Computed values

At the r²SCAN level, L21 Co2FeAl (ε_[111] = +1.5%, uniaxial) shows a lattice parameter a of 5.677 Å, a density of 7.289 g/cm3, a mean nearest-neighbour (NN) spacing of 2.448 Å, a minimum distance from Al to its nearest neighbors of 2.449 Å, a maximum first-shell Al–neighbour separation r_max of 2.485 Å and an average transverse strain of -0.284 %. In experiments on unstrained Co2FeAl (Fm-3m), a = 5.73 Å (298 K).

According to r²SCAN, tetragonal CrRh2 (I4/mmm) has a lattice parameter a of 2.666 Å, a cell length c of 10.97 Å, a density of 10.99 g/cm3 and a mean nearest-neighbour (NN) spacing of 2.548 Å.